Computed values

Within SevenNet-0+D3(BJ) (machine-learned potential), AlGaO3 [Cm, #8] is found to have a unit cell volume of 201.4 Å³ and a number of atoms in the cell of 20.